La2Rh in Pnma, spin-orbit: if heavy
functional: linear response in r²SCAN
λ: 0.74